* RbKPtTe2 (Imm2): PET-OMat-S (machine-learned potential) unit-cell volume 351.4 Å³, number of formula units Z 2, volume per atom 35.14 Å³
* tetragonal Al2SSe2 (I4_1md): r²SCAN+rVV10 volume of the unit cell 535.8 Å³, number of atoms in the cell 20